At the HISS level, a Ca-on-Sr substitution (CaSr) in cubic SrTiO3 (Pm-3m, no. 221) (1 in 8) (remark: doubtful: the cell's symmetry or starting geometry may have kept it from a lower structure) shows a calculated largest energy gap near the Fermi level of 4.120 eV and a calculated energy separation between the highest filled and lowest empty states of 4.120 eV. Measurements on undoped SrTiO3 (cubic perovskite, Pm-3m) find a band gap of 3.25 eV.
At the HSE06 level, P substituting for Ge in SnGeSi (I-4m2) (1 in 10) shows a calculated largest energy gap near the Fermi level of 0.393 eV and a calculated energy separation between the highest filled and lowest empty states of 0.000 eV.